PRbSSe2 [Immm]; r2SCAN+rVV10; average vibrational frequency of the rubidium atoms: 66 cm^-1; average vibrational frequency of the phosphorus atoms: 381 cm^-1; average vibrational frequency of the selenium atoms: 119 cm^-1; average vibrational frequency of the sulfur atoms: 241 cm^-1
O4TiV [Pmn2_1]; r2SCAN+U; average vibrational frequency of the titanium atoms: 304 cm^-1; average vibrational frequency of the vanadium atoms: 320 cm^-1; average vibrational frequency of the oxygen atoms: 444 cm^-1
Ga2S3 [Imm2]; DFT (r2SCAN); average vibrational frequency of the gallium atoms: 180 cm^-1; average vibrational frequency of the sulfur atoms: 263 cm^-1
AgMnPdO4 [Imma]; r2SCAN+U; average vibrational frequency of the silver atoms: 101 cm^-1; average vibrational frequency of the manganese atoms: 259 cm^-1; average vibrational frequency of the palladium atoms: 252 cm^-1; average vibrational frequency of the oxygen atoms: 441 cm^-1
Ag2Se [Pnma]; DFT (r2SCAN); phonon band centre: 90 cm^-1; first-moment Debye temperature: 172 K; max. phononic bandgap width: 0 cm^-1; vibrational zero-point energy: 16.7 meV/atom; specific isochoric heat capacity cv at T = 298 K: 0.249 J/g·K; vs measured: Ag2Se (P212121): Debye temperature 141 K (298 K)
Zn2GaCr3Te8 [R-3m]; r2SCAN+rVV10; phonon band centre: 138 cm^-1; first-moment Debye temperature: 265 K; max. phononic bandgap width: 11 cm^-1; vibrational zero-point energy: 25.7 meV/atom; specific isochoric heat capacity cv at T = 298 K: 0.243 J/g·K
TiSb3S8 [R-3m]; r2SCAN+rVV10; average vibrational frequency of the titanium atoms: 198 cm^-1; average vibrational frequency of the antimony atoms: 125 cm^-1; average vibrational frequency of the sulfur atoms: 220 cm^-1
bulk Janus 3R-MoSSe; r2SCAN+rVV10; average vibrational frequency of the molybdenum atoms: 239 cm^-1; average vibrational frequency of the selenium atoms: 194 cm^-1; average vibrational frequency of the sulfur atoms: 313 cm^-1